Calculated properties

Calculations on CsNaPH in #156 with TPSS yield a theoretical minimum direct band gap of 1.490 eV.
With r²SCAN+D3(BJ), we obtain for CsRbK2OI2 in #107 a theoretical minimum direct band gap of 1.859 eV.
With evGW0@r²SCAN, we obtain for ScHfTaO6 in P42nm (+3% uniaxial strain along [100]) a theoretical minimum direct band gap of 5.608 eV.
With HSEsol, we obtain for La3YSc2O9 in #156 a theoretical minimum direct band gap of 4.994 eV.
With HSE06, we obtain for Cs3Br2I in #164 (using the Cs3Cl2I cell parameters) a theoretical minimum direct band gap of 5.061 eV.
Calculations on LiNbO2 in P63/mmc with B3PW91 yield a theoretical minimum direct band gap of 2.871 eV.
Calculations on lithium barium orthosilicate in #121 (using the Li2BaGeO4 cell parameters) with DD-r²SCANH yield a theoretical minimum direct band gap of 7.984 eV.
Calculations on xenon difluoride in #139 (at p = 6 GPa) with r²SCAN+D3(BJ) yield a theoretical minimum direct band gap of 2.544 eV.